DFT results

MACE-MPA-0 (machine-learned potential) run on tetragonal PdCo4Fe5 in P4/mmm finished: lowest zone-center optical phonon frequency (negative if imaginary) = 76.12 1/cm
r²SCAN run on Ni3InSn2 in P6/mmm, +3% biaxial strain in the (0001) plane finished: lowest zone-center optical phonon frequency (negative if imaginary) = 88.15 1/cm
PBEsol run on orthorhombic Mo5Al in Cmmm finished: lowest zone-center optical phonon frequency (negative if imaginary) = 151.0 1/cm
r²SCAN run on tetragonal NbAs in I41md finished: lowest zone-center optical phonon frequency (negative if imaginary) = 148.1 1/cm
r2SCAN+D3(BJ) run on rhombohedral GaAlMg3Se6 in R3m, under uniaxial strain of +3% in the [1-100] direction, other dimensions fixed finished: lowest zone-center optical phonon frequency (negative if imaginary) = 23.35 1/cm
SevenNet-l3i5 (machine-learned potential) run on tetragonal Au3Fe in I4/mmm finished: lowest zone-center optical phonon frequency (negative if imaginary) = 74.89 1/cm
HISS run on cubic HfMg6O8 in Fm-3m finished: lowest zone-center optical phonon frequency (negative if imaginary) = 161.3 1/cm
r2SCAN+D3(BJ) run on monoclinic WSeTe in Pm finished: lowest zone-center optical phonon frequency (negative if imaginary) = 85.30 1/cm
PBEsol run on monoclinic BAl6Sb3As4 in C2/m finished: lowest zone-center optical phonon frequency (negative if imaginary) = -252.1 1/cm
EAM (force field) run on rhombohedral MoTa4 in R-3m, uniaxial [11-20] strain of +0.75% finished: lowest zone-center optical phonon frequency (negative if imaginary) = 112.1 1/cm
PBEsol run on cubic perovskite TaKO3, uniaxial [001] strain of +1.2% (remark: doubtful: two programs disagree under PBEsol) finished: lowest zone-center optical phonon frequency (negative if imaginary) = -132.8 1/cm
WC run on chalcopyrite GaAgS2, uniaxial [001] strain of -0.75% finished: lowest zone-center optical phonon frequency (negative if imaginary) = 21.64 1/cm